Computed values

When Nb2WMo2 (space group Cmcm) is calculated with r2SCAN, the Nb 4d electron count per atom (filled states) is 4.2, the occupied Nb 4d band centre relative to E_F is -2.22 eV, the W 5d electron count per atom (filled states) is 4.9, the occupied W 5d band centre relative to E_F is -2.28 eV, the Mo 4d electron count per atom (filled states) is 5.2 and the occupied Mo 4d band centre relative to E_F is -2.24 eV.
We ran r²SCAN+rVV10 on Li2LaPuSe4 (space group P2/m) and found that its La 5d electron count per atom (filled states) is 1.8, its La 4f electron count per atom (filled states) is 0.2, its occupied La 4f band centre relative to the VBM is -1.72 eV, its Pu 6d electron count per atom (filled states) is 2.1, its Pu 5f electron count per atom (filled states) is 5.3 and its occupied Pu 5f band centre relative to the VBM is -0.62 eV.
When monoclinic TcLa4Cl5 (space group No. 12) is calculated with r²SCAN+rVV10, the La 5d electron count per atom (filled states) is 1.8, the occupied La 5d band centre relative to E_F is -2.77 eV, the La 4f electron count per atom (filled states) is 0.2, the occupied La 4f band centre relative to E_F is -2.34 eV, the Tc 4d electron count per atom (filled states) is 6.2 and the occupied Tc 4d band centre relative to E_F is -1.77 eV.
We ran r2SCAN on URhIn5 (space group P4/mmm) and found that its U 6d electron count per atom (filled states) is 3.0, its occupied U 6d band centre relative to E_F is -2.77 eV, its U 5f electron count per atom (filled states) is 3.0, its occupied U 5f band centre relative to E_F is -0.90 eV, its Rh 4d electron count per atom (filled states) is 8.4 and its occupied Rh 4d band centre relative to E_F is -2.54 eV.
We ran r2SCAN on monoclinic Sc2Se3 (space group No. 12) and found that its Sc 3d electron count per atom (filled states) is 1.6, its Se 4p electron count per atom (filled states) is 4.7 and its occupied Se 4p band centre relative to the VBM is -2.36 eV.
When tetragonal ScAsTe (space group No. 129) is calculated with r2SCAN, the Te 5s electron count per atom (filled states) is 1.8, the occupied Te 5s band centre relative to E_F is -11.09 eV, the Te 5p electron count per atom (filled states) is 4.5 and the occupied Te 5p band centre relative to E_F is -2.71 eV.
We ran r2SCAN on orthorhombic Pt2Ca2Ge (space group No. 43) and found that its Pt 5d electron count per atom (filled states) is 9.3, its occupied Pt 5d band centre relative to E_F is -3.61 eV, its Ge 4s electron count per atom (filled states) is 1.6, its occupied Ge 4s band centre relative to E_F is -9.22 eV, its Ge 4p electron count per atom (filled states) is 3.4 and its occupied Ge 4p band centre relative to E_F is -3.51 eV.
We ran r2SCAN on orthorhombic In5Ag3La2 (space group No. 36) and found that its La 5d electron count per atom (filled states) is 2.2, its occupied La 5d band centre relative to E_F is -2.20 eV, its La 4f electron count per atom (filled states) is 0.2, its occupied La 4f band centre relative to E_F is -1.40 eV, its Ag 4d electron count per atom (filled states) is 9.7 and its occupied Ag 4d band centre relative to E_F is -5.25 eV.
When cubic GaAuAgMg (space group No. 216) is calculated with r2SCAN, the Ga 4p electron count per atom (filled states) is 3.0 and the occupied Ga 4p band centre relative to E_F is -3.62 eV.
When HfZr2NiPd3As4 (space group Pm) is calculated with r2SCAN, the Pd 4d electron count per atom (filled states) is 9.2, the occupied Pd 4d band centre relative to E_F is -3.86 eV, the As 4s electron count per atom (filled states) is 1.5, the occupied As 4s band centre relative to E_F is -12.11 eV, the As 4p electron count per atom (filled states) is 3.7 and the occupied As 4p band centre relative to E_F is -4.21 eV.
We ran r2SCAN on Ca8PdSn2 (space group C2/m) and found that its Pd 4d electron count per atom (filled states) is 9.7, its occupied Pd 4d band centre relative to E_F is -2.95 eV, its Sn 5s electron count per atom (filled states) is 1.7, its occupied Sn 5s band centre relative to E_F is -7.41 eV, its Sn 5p electron count per atom (filled states) is 4.5 and its occupied Sn 5p band centre relative to E_F is -1.97 eV.
When Ga4Al (space group P4/mmm) is calculated with r2SCAN, the Ga 4s electron count per atom (filled states) is 1.1, the occupied Ga 4s band centre relative to E_F is -5.83 eV, the Ga 4p electron count per atom (filled states) is 1.9, the occupied Ga 4p band centre relative to E_F is -3.57 eV, the Al 3p electron count per atom (filled states) is 2.0 and the occupied Al 3p band centre relative to E_F is -4.94 eV.
When NaGdCr2O8 (space group I-4m2) is calculated with r2SCAN, the O 2p electron count per atom (filled states) is 4.7 and the occupied O 2p band centre relative to the VBM is -2.02 eV.
We ran r2SCAN on tetragonal InRh2CoB (space group No. 123) and found that its Co 3d electron count per atom (filled states) is 7.7, its occupied Co 3d band centre relative to E_F is -2.34 eV, its Rh 4d electron count per atom (filled states) is 8.3, its occupied Rh 4d band centre relative to E_F is -2.96 eV, its In 5s electron count per atom (filled states) is 1.1 and its occupied In 5s band centre relative to E_F is -6.64 eV.
When orthorhombic Y2Te5 (space group No. 63) is calculated with r²SCAN+rVV10, the Y 4d electron count per atom (filled states) is 2.0, the Te 5s electron count per atom (filled states) is 1.8, the occupied Te 5s band centre relative to E_F is -11.41 eV, the Te 5p electron count per atom (filled states) is 4.3 and the occupied Te 5p band centre relative to E_F is -3.06 eV.
When Pd2InBi (space group Pbcm) is calculated with r2SCAN, the Pd 4d electron count per atom (filled states) is 9.3, the occupied Pd 4d band centre relative to E_F is -3.18 eV, the In 5s electron count per atom (filled states) is 1.3, the occupied In 5s band centre relative to E_F is -5.54 eV, the In 5p electron count per atom (filled states) is 1.8 and the occupied In 5p band centre relative to E_F is -3.02 eV.